When In1 Pt4 Ti3 (space group Pmma, orthorhombic) is calculated with DFT (r2SCAN), the distance to the convex hull is 80 meV atom⁻¹, the cohesive energy Ec is 5.75 eV atom⁻¹, the density of states at the Fermi level is 0.63 per eV per atom, the unrenormalized Sommerfeld coefficient γ0 is 11.84 mJ/(mol K²), the ρ is 13.51 g/cm3 and the ΔEf with SOC is -0.839 eV atom⁻¹.

When Ag2 Au3 Ca2 (space group C2/m, monoclinic) is calculated with DFT (r2SCAN), the distance to the convex hull is 36 meV atom⁻¹, the cohesive energy Ec is 3.43 eV atom⁻¹, the density of states at the Fermi level is 0.29 per eV per atom, the unrenormalized Sommerfeld coefficient γ0 is 4.76 mJ/(mol K²), the ρ is 9.74 g/cm3 and the ΔEf with SOC is -0.545 eV atom⁻¹.

We ran DFT (r2SCAN) on Sc3Mg2Cu2 (space group Cmmm) and found that its distance to the convex hull is 38 meV atom⁻¹, its cohesive energy Ec is 3.46 eV atom⁻¹, its density of states at the Fermi level is 0.89 per eV per atom, its unrenormalized Sommerfeld coefficient γ0 is 14.70 mJ/(mol K²) and its ρ is 3.69 g/cm3.

We ran DFT (r2SCAN) on Ba2 Cu4 O8 Tm1 (space group Cmmm, orthorhombic) and found that its distance to the convex hull is 0.0 meV atom⁻¹, its density of states at the Fermi level is 0.15 per eV per atom, its unrenormalized Sommerfeld coefficient γ0 is 5.2 mJ/(mol K²), its ρ is 6.88 g/cm3 and its total magnetic moment μ_tot excluding 4f electrons is 0.00 μB per formula unit.